Computed values

HSE06+SOC gives holes in Be2Si2AsP3 (C2) a Seebeck coefficient at 900 K and a carrier concentration of 1e+18 cm⁻³ of 682 μV K⁻¹, a Seebeck coefficient at 900 K and a carrier concentration of 1e+19 cm⁻³ of 484 μV K⁻¹, a Seebeck coefficient at 900 K and a carrier concentration of 1e+20 cm⁻³ of 290 μV K⁻¹ and a Seebeck coefficient at 900 K and a carrier concentration of 1e+21 cm⁻³ of 122 μV K⁻¹.

HSE06+SOC predicts that holes in Na2SiO3 (sodium metasilicate) (Cmc21, #36) has a Seebeck coefficient at 900 K and a carrier concentration of 1e+18 cm⁻³ of 859 μV K⁻¹, a Seebeck coefficient at 900 K and a carrier concentration of 1e+19 cm⁻³ of 660 μV K⁻¹, a Seebeck coefficient at 900 K and a carrier concentration of 1e+20 cm⁻³ of 462 μV K⁻¹ and a Seebeck coefficient at 900 K and a carrier concentration of 1e+21 cm⁻³ of 262 μV K⁻¹.

HSE06+SOC gives electrons in Ag2TiF6 (P-31m) (remark: The electrons are so heavy that they may hop rather than move in bands, which the calculation assumes) a Seebeck coefficient at 900 K and a carrier concentration of 1e+18 cm⁻³ of -889 μV K⁻¹, a Seebeck coefficient at 900 K and a carrier concentration of 1e+19 cm⁻³ of -691 μV K⁻¹, a Seebeck coefficient at 900 K and a carrier concentration of 1e+20 cm⁻³ of -493 μV K⁻¹ and a Seebeck coefficient at 900 K and a carrier concentration of 1e+21 cm⁻³ of -294 μV K⁻¹.

r2SCAN+SOC gives holes in IrSiTe (P21/c, #14) (remark: The undoped crystal's own electrons and holes change the coefficient by 10 μV/K or more up to 10¹⁸ per cm³ at 900 K, and the second set's often at heavier doping and lower temperature too. Those values hang on the gap, and on giving electrons and holes the same relaxation time. r2SCAN usually makes a gap too narrow. HSE06 gives these bands a gap of 1.51 eV) a Seebeck coefficient at 900 K and a carrier concentration of 1e+18 cm⁻³ of 654 μV K⁻¹, a Seebeck coefficient at 900 K and a carrier concentration of 1e+19 cm⁻³ of 534 μV K⁻¹, a Seebeck coefficient at 900 K and a carrier concentration of 1e+20 cm⁻³ of 340 μV K⁻¹ and a Seebeck coefficient at 900 K and a carrier concentration of 1e+21 cm⁻³ of 160 μV K⁻¹.

r2SCAN+SOC predicts that n-type conduction in CaSr2P4 (Fdd2, #43) (remark: The undoped crystal's own electrons and holes change the coefficient by 10 μV/K or more up to 10¹⁸ per cm³ at 900 K, and the second set's often at heavier doping and lower temperature too. Those values hang on the gap, and on giving electrons and holes the same relaxation time. r2SCAN usually makes a gap too narrow. HSE06 gives these bands a gap of 1.50 eV) has a Seebeck coefficient at 900 K and a carrier concentration of 1e+18 cm⁻³ of -610 μV K⁻¹, a Seebeck coefficient at 900 K and a carrier concentration of 1e+19 cm⁻³ of -493 μV K⁻¹, a Seebeck coefficient at 900 K and a carrier concentration of 1e+20 cm⁻³ of -300 μV K⁻¹ and a Seebeck coefficient at 900 K and a carrier concentration of 1e+21 cm⁻³ of -123 μV K⁻¹.

HSE06+SOC predicts that holes in BiIrSe (P213) has a Seebeck coefficient at 900 K and a carrier concentration of 1e+18 cm⁻³ of 546 μV K⁻¹, a Seebeck coefficient at 900 K and a carrier concentration of 1e+19 cm⁻³ of 465 μV K⁻¹, a Seebeck coefficient at 900 K and a carrier concentration of 1e+20 cm⁻³ of 272 μV K⁻¹ and a Seebeck coefficient at 900 K and a carrier concentration of 1e+21 cm⁻³ of 101 μV K⁻¹.

HSE06+SOC predicts that n-type conduction in Cs3BP2 (C2/c, #15) has a Seebeck coefficient at 900 K and a carrier concentration of 1e+18 cm⁻³ of -680 μV K⁻¹, a Seebeck coefficient at 900 K and a carrier concentration of 1e+19 cm⁻³ of -482 μV K⁻¹, a Seebeck coefficient at 900 K and a carrier concentration of 1e+20 cm⁻³ of -286 μV K⁻¹ and a Seebeck coefficient at 900 K and a carrier concentration of 1e+21 cm⁻³ of -105 μV K⁻¹.

r2SCAN+SOC predicts that electrons in RhP3 (Im-3) (remark: The undoped crystal's own electrons and holes change the coefficient by 10 μV/K or more up to 10²¹ per cm³ at 300 K, up to 10²¹ at 600 K and up to 10²¹ at 900 K, and the second set's often at heavier doping and lower temperature too. Those values hang on the overlap, and on giving electrons and holes the same relaxation time. r2SCAN can close a real gap. HSE06 gives these bands no gap) has a Seebeck coefficient at 900 K and a carrier concentration of 1e+18 cm⁻³ of -13 μV K⁻¹, a Seebeck coefficient at 900 K and a carrier concentration of 1e+19 cm⁻³ of -15 μV K⁻¹, a Seebeck coefficient at 900 K and a carrier concentration of 1e+20 cm⁻³ of -34 μV K⁻¹ and a Seebeck coefficient at 900 K and a carrier concentration of 1e+21 cm⁻³ of -101 μV K⁻¹.

HSE06+SOC predicts that holes in TaCu2RbTe4 (Ama2, #40) has a Seebeck coefficient at 900 K and a carrier concentration of 1e+18 cm⁻³ of 675 μV K⁻¹, a Seebeck coefficient at 900 K and a carrier concentration of 1e+19 cm⁻³ of 477 μV K⁻¹, a Seebeck coefficient at 900 K and a carrier concentration of 1e+20 cm⁻³ of 283 μV K⁻¹ and a Seebeck coefficient at 900 K and a carrier concentration of 1e+21 cm⁻³ of 112 μV K⁻¹.

HSE06+SOC gives electrons in CaAl12Si4O27 (P-3) a Seebeck coefficient at 900 K and a carrier concentration of 1e+18 cm⁻³ of -533 μV K⁻¹, a Seebeck coefficient at 900 K and a carrier concentration of 1e+19 cm⁻³ of -336 μV K⁻¹ and a Seebeck coefficient at 900 K and a carrier concentration of 1e+20 cm⁻³ of -155 μV K⁻¹.

HSE gives holes in TbCl2F (C2/c, #15) a Seebeck coefficient at 900 K and a carrier concentration of 1e+18 cm⁻³ of 812 μV K⁻¹, a Seebeck coefficient at 900 K and a carrier concentration of 1e+19 cm⁻³ of 614 μV K⁻¹, a Seebeck coefficient at 900 K and a carrier concentration of 1e+20 cm⁻³ of 416 μV K⁻¹ and a Seebeck coefficient at 900 K and a carrier concentration of 1e+21 cm⁻³ of 221 μV K⁻¹.

HSE06+SOC gives n-type conduction in AlGaMgS4 (I-4, #82) a Seebeck coefficient at 900 K and a carrier concentration of 1e+18 cm⁻³ of -531 μV K⁻¹, a Seebeck coefficient at 900 K and a carrier concentration of 1e+19 cm⁻³ of -338 μV K⁻¹, a Seebeck coefficient at 900 K and a carrier concentration of 1e+20 cm⁻³ of -189 μV K⁻¹ and a Seebeck coefficient at 900 K and a carrier concentration of 1e+21 cm⁻³ of -124 μV K⁻¹.

r2SCAN+SOC gives holes in SnMgYb (P-62m, #189) (remark: The undoped crystal's own electrons and holes change the coefficient by 10 μV/K or more up to 10²¹ per cm³ at 300 K, up to 10²¹ at 600 K and up to 10²¹ at 900 K, and the second set's often at heavier doping and lower temperature too. Those values, of which some even have their sign reversed, hang on the overlap, and on giving electrons and holes the same relaxation time. r2SCAN can close a real gap; The holes are so heavy that they may hop rather than move in bands, which the calculation assumes) a Seebeck coefficient at 900 K and a carrier concentration of 1e+18 cm⁻³ of -91 μV K⁻¹, a Seebeck coefficient at 900 K and a carrier concentration of 1e+19 cm⁻³ of -91 μV K⁻¹, a Seebeck coefficient at 900 K and a carrier concentration of 1e+20 cm⁻³ of -92 μV K⁻¹ and a Seebeck coefficient at 900 K and a carrier concentration of 1e+21 cm⁻³ of -100 μV K⁻¹.

HSE06+SOC gives n-type conduction in scheelite-type silver metaperiodate a Seebeck coefficient at 900 K and a carrier concentration of 1e+18 cm⁻³ of -516 μV K⁻¹, a Seebeck coefficient at 900 K and a carrier concentration of 1e+19 cm⁻³ of -320 μV K⁻¹ and a Seebeck coefficient at 900 K and a carrier concentration of 1e+20 cm⁻³ of -142 μV K⁻¹.

HSE06+SOC gives n-type conduction in NaLuS2 (sodium lutetium sulfide) (R-3m, #166) a Seebeck coefficient at 900 K and a carrier concentration of 1e+18 cm⁻³ of -674 μV K⁻¹, a Seebeck coefficient at 900 K and a carrier concentration of 1e+19 cm⁻³ of -476 μV K⁻¹, a Seebeck coefficient at 900 K and a carrier concentration of 1e+20 cm⁻³ of -281 μV K⁻¹ and a Seebeck coefficient at 900 K and a carrier concentration of 1e+21 cm⁻³ of -114 μV K⁻¹.

HSE06+SOC gives n-type conduction in Sn4CaSr3O12 (Pm, #6) a Seebeck coefficient at 900 K and a carrier concentration of 1e+18 cm⁻³ of -503 μV K⁻¹, a Seebeck coefficient at 900 K and a carrier concentration of 1e+19 cm⁻³ of -308 μV K⁻¹ and a Seebeck coefficient at 900 K and a carrier concentration of 1e+20 cm⁻³ of -132 μV K⁻¹.

HSE06+SOC predicts that n-type conduction in Ni4Zr3Ge4 (Immm, #71) has a Seebeck coefficient at 900 K and a carrier concentration of 1e+18 cm⁻³ of 20 μV K⁻¹, a Seebeck coefficient at 900 K and a carrier concentration of 1e+19 cm⁻³ of 20 μV K⁻¹, a Seebeck coefficient at 900 K and a carrier concentration of 1e+20 cm⁻³ of 19 μV K⁻¹ and a Seebeck coefficient at 900 K and a carrier concentration of 1e+21 cm⁻³ of 7 μV K⁻¹.

r2SCAN+SOC gives holes in Ag2BaGeSe4 (I222, #23) (remark: The undoped crystal's own electrons and holes change the coefficient by 10 μV/K or more up to 10¹⁸ per cm³ at 600 K and up to 10¹⁹ at 900 K, and the second set's often at heavier doping and lower temperature too. Those values hang on the gap, and on giving electrons and holes the same relaxation time. r2SCAN usually makes a gap too narrow. HSE06 gives these bands a gap of 0.93 eV) a Seebeck coefficient at 900 K and a carrier concentration of 1e+18 cm⁻³ of 69 μV K⁻¹, a Seebeck coefficient at 900 K and a carrier concentration of 1e+19 cm⁻³ of 270 μV K⁻¹ and a Seebeck coefficient at 900 K and a carrier concentration of 1e+20 cm⁻³ of 146 μV K⁻¹.

HSE06+SOC gives electrons in BiGaS3 (Ama2) a Seebeck coefficient at 900 K and a carrier concentration of 1e+18 cm⁻³ of -602 μV K⁻¹, a Seebeck coefficient at 900 K and a carrier concentration of 1e+19 cm⁻³ of -406 μV K⁻¹, a Seebeck coefficient at 900 K and a carrier concentration of 1e+20 cm⁻³ of -227 μV K⁻¹ and a Seebeck coefficient at 900 K and a carrier concentration of 1e+21 cm⁻³ of -100 μV K⁻¹.

r2SCAN+SOC predicts that n-type conduction in Tl4O3 (P21/m, #11) (remark: The undoped crystal's own electrons and holes change the coefficient by 10 μV/K or more up to 10¹⁸ per cm³ at 900 K, and the second set's often at heavier doping and lower temperature too. Those values hang on the gap, and on giving electrons and holes the same relaxation time. r2SCAN usually makes a gap too narrow. HSE06 gives these bands a gap of 1.19 eV) has a Seebeck coefficient at 900 K and a carrier concentration of 1e+18 cm⁻³ of -500 μV K⁻¹, a Seebeck coefficient at 900 K and a carrier concentration of 1e+19 cm⁻³ of -357 μV K⁻¹, a Seebeck coefficient at 900 K and a carrier concentration of 1e+20 cm⁻³ of -181 μV K⁻¹ and a Seebeck coefficient at 900 K and a carrier concentration of 1e+21 cm⁻³ of -66 μV K⁻¹.

HSE06+SOC gives n-type conduction in SnRhCuS4 (Imma, #74) a Seebeck coefficient at 900 K and a carrier concentration of 1e+18 cm⁻³ of -650 μV K⁻¹, a Seebeck coefficient at 900 K and a carrier concentration of 1e+19 cm⁻³ of -455 μV K⁻¹, a Seebeck coefficient at 900 K and a carrier concentration of 1e+20 cm⁻³ of -277 μV K⁻¹ and a Seebeck coefficient at 900 K and a carrier concentration of 1e+21 cm⁻³ of -134 μV K⁻¹.

HSE06+SOC predicts that holes in TlLu3C (Pm-3m, #221) has a Seebeck coefficient at 900 K and a carrier concentration of 1e+18 cm⁻³ of -39 μV K⁻¹, a Seebeck coefficient at 900 K and a carrier concentration of 1e+19 cm⁻³ of -36 μV K⁻¹, a Seebeck coefficient at 900 K and a carrier concentration of 1e+20 cm⁻³ of -1 μV K⁻¹ and a Seebeck coefficient at 900 K and a carrier concentration of 1e+21 cm⁻³ of 94 μV K⁻¹.

r2SCAN+SOC gives n-type conduction in Sr6YRhB6O18 (R-3, #148) (remark: The electrons are so heavy that they may hop rather than move in bands, which the calculation assumes) a Seebeck coefficient at 900 K and a carrier concentration of 1e+18 cm⁻³ of -790 μV K⁻¹, a Seebeck coefficient at 900 K and a carrier concentration of 1e+19 cm⁻³ of -591 μV K⁻¹, a Seebeck coefficient at 900 K and a carrier concentration of 1e+20 cm⁻³ of -392 μV K⁻¹ and a Seebeck coefficient at 900 K and a carrier concentration of 1e+21 cm⁻³ of -186 μV K⁻¹.

r2SCAN+SOC gives holes in Al2CaSi2 (P-3m1, #164) (remark: The undoped crystal's own electrons and holes change the coefficient by 10 μV/K or more up to 10²⁰ per cm³ at 300 K, up to 10²⁰ at 600 K and up to 10²¹ at 900 K, and the second set's often at heavier doping and lower temperature too. Those values, of which some even have their sign reversed, hang on the overlap, and on giving electrons and holes the same relaxation time. r2SCAN can close a real gap. HSE06 gives these bands no gap) a Seebeck coefficient at 900 K and a carrier concentration of 1e+18 cm⁻³ of -40 μV K⁻¹, a Seebeck coefficient at 900 K and a carrier concentration of 1e+19 cm⁻³ of -39 μV K⁻¹, a Seebeck coefficient at 900 K and a carrier concentration of 1e+20 cm⁻³ of -27 μV K⁻¹ and a Seebeck coefficient at 900 K and a carrier concentration of 1e+21 cm⁻³ of 56 μV K⁻¹.

r2SCAN+SOC predicts that n-type conduction in chalcopyrite beryllium silicon nitride has a Seebeck coefficient at 900 K and a carrier concentration of 1e+18 cm⁻³ of -593 μV K⁻¹, a Seebeck coefficient at 900 K and a carrier concentration of 1e+19 cm⁻³ of -397 μV K⁻¹, a Seebeck coefficient at 900 K and a carrier concentration of 1e+20 cm⁻³ of -213 μV K⁻¹ and a Seebeck coefficient at 900 K and a carrier concentration of 1e+21 cm⁻³ of -72 μV K⁻¹.

r2SCAN+SOC gives electrons in Sr6ScAl(BO3)6 (R-3) (remark: The electrons are so heavy that they may hop rather than move in bands, which the calculation assumes) a Seebeck coefficient at 900 K and a carrier concentration of 1e+18 cm⁻³ of -812 μV K⁻¹, a Seebeck coefficient at 900 K and a carrier concentration of 1e+19 cm⁻³ of -614 μV K⁻¹, a Seebeck coefficient at 900 K and a carrier concentration of 1e+20 cm⁻³ of -415 μV K⁻¹ and a Seebeck coefficient at 900 K and a carrier concentration of 1e+21 cm⁻³ of -212 μV K⁻¹.

r2SCAN+SOC gives holes in AuLaSrTe2Se (Cmcm, #63) (remark: The undoped crystal's own electrons and holes change the coefficient by 10 μV/K or more up to 10¹⁸ per cm³ at 900 K, and the second set's often at heavier doping and lower temperature too. Those values hang on the gap, and on giving electrons and holes the same relaxation time. r2SCAN usually makes a gap too narrow) a Seebeck coefficient at 900 K and a carrier concentration of 1e+18 cm⁻³ of 607 μV K⁻¹, a Seebeck coefficient at 900 K and a carrier concentration of 1e+19 cm⁻³ of 437 μV K⁻¹, a Seebeck coefficient at 900 K and a carrier concentration of 1e+20 cm⁻³ of 250 μV K⁻¹ and a Seebeck coefficient at 900 K and a carrier concentration of 1e+21 cm⁻³ of 106 μV K⁻¹.

r2SCAN+SOC gives n-type conduction in Ba3Te2Se (P-3m1, #164) a Seebeck coefficient at 900 K and a carrier concentration of 1e+18 cm⁻³ of -635 μV K⁻¹, a Seebeck coefficient at 900 K and a carrier concentration of 1e+19 cm⁻³ of -437 μV K⁻¹, a Seebeck coefficient at 900 K and a carrier concentration of 1e+20 cm⁻³ of -244 μV K⁻¹ and a Seebeck coefficient at 900 K and a carrier concentration of 1e+21 cm⁻³ of -82 μV K⁻¹.

HSE06+SOC predicts that holes in Ca2BN2H (Pnma) has a Seebeck coefficient at 900 K and a carrier concentration of 1e+18 cm⁻³ of 749 μV K⁻¹, a Seebeck coefficient at 900 K and a carrier concentration of 1e+19 cm⁻³ of 551 μV K⁻¹, a Seebeck coefficient at 900 K and a carrier concentration of 1e+20 cm⁻³ of 356 μV K⁻¹ and a Seebeck coefficient at 900 K and a carrier concentration of 1e+21 cm⁻³ of 173 μV K⁻¹.

HSE06+SOC predicts that holes in PtTiO4 (I41md) has a Seebeck coefficient at 900 K and a carrier concentration of 1e+18 cm⁻³ of 782 μV K⁻¹, a Seebeck coefficient at 900 K and a carrier concentration of 1e+19 cm⁻³ of 584 μV K⁻¹, a Seebeck coefficient at 900 K and a carrier concentration of 1e+20 cm⁻³ of 387 μV K⁻¹ and a Seebeck coefficient at 900 K and a carrier concentration of 1e+21 cm⁻³ of 195 μV K⁻¹.

r2SCAN+SOC gives holes in Cu3Ba2P4 (Ibam, #72) (remark: The undoped crystal's own electrons and holes change the coefficient by 10 μV/K or more up to 10²¹ per cm³ at 300 K, up to 10²¹ at 600 K and up to 10²¹ at 900 K, and the second set's often at heavier doping and lower temperature too. Those values, of which some even have their sign reversed, hang on the overlap, and on giving electrons and holes the same relaxation time. r2SCAN can close a real gap. HSE06 gives these bands no gap) a Seebeck coefficient at 900 K and a carrier concentration of 1e+18 cm⁻³ of 1 μV K⁻¹, a Seebeck coefficient at 900 K and a carrier concentration of 1e+19 cm⁻³ of 1 μV K⁻¹, a Seebeck coefficient at 900 K and a carrier concentration of 1e+20 cm⁻³ of 0 μV K⁻¹ and a Seebeck coefficient at 900 K and a carrier concentration of 1e+21 cm⁻³ of -11 μV K⁻¹.

r2SCAN+SOC predicts that holes in ThB2O5 (C2/c) has a Seebeck coefficient at 900 K and a carrier concentration of 1e+18 cm⁻³ of 797 μV K⁻¹, a Seebeck coefficient at 900 K and a carrier concentration of 1e+19 cm⁻³ of 599 μV K⁻¹, a Seebeck coefficient at 900 K and a carrier concentration of 1e+20 cm⁻³ of 400 μV K⁻¹ and a Seebeck coefficient at 900 K and a carrier concentration of 1e+21 cm⁻³ of 200 μV K⁻¹.